formula & symmetry & case & functional & result \\
\hline
monoclinic ZrO$_2$ & P2$_1$/c & Bi incorporated on the Zr sublattice (Bi$_{Zr}$) & DD-RSH-CAM & transition level above valence band (+1/-1) 2.45 eV; transition level below conduction band (+1/-1) 3.82 eV \\
Ba$_2$CuAg & Amm2 & - & r²SCAN & resistivity times mean free path along worst axis 28.9 ×10⁻¹⁶ Ω m² \\
C$_4$H$_{18}$B$_{12}$ & C2/c & - & r²SCAN+rVV10 & hole mass (along b) 3.8 m_e; hole mass (at 3° from c) 5.6 m_e \\
C$_4$H$_{22}$Cl$_3$NdO$_{10}$ & P$\bar{1}$ & - & r²SCAN+rVV10 & hole mass (along a) 3.0 m_e \\
CsLiPuCl4 & P21/m & - & r²SCAN+rVV10 & net magnetic moment 0.9 μB per atom \\
Ca4CuP3 & P63/mmc & - & r²SCAN shifted to the HSE06 gap & calculated onset above band gap 0.57 eV; onset of direct absorption at 10 per μm 2.30 eV; direct absorption at 589 nm 4.9 per μm; efficiency of an ideal solar cell 0.5 μm thick by direct absorption 16.2 % \\
Cu2MgIn2S5 & Cm & - & HSE06, with r²SCAN's spin-orbit correction & calculated band gap in the cell 1.25 eV \\
Sc(AsF$_6$)F$_2$ & P2$_1$/c & - & r²SCAN+rVV10 & density 3.02 g/cm³; energy above competing phases -1 meV/atom; cohesive energy 4.50 eV/atom \\